First-principles data

When CaMgSn [Pnma] is calculated with r2SCAN, the energy above the convex hull is 0.0 meV per atom, the cohesive energy (E_coh) is 3.00 eV per atom, the density of states at the Fermi level is 0.04 per eV per atom, the bare electronic specific heat coefficient γ is 0.27 mJ/(mol K²), the crystal density is 3.76 g/cm3 and the formation energy per atom including spin-orbit coupling is -0.651 eV per atom.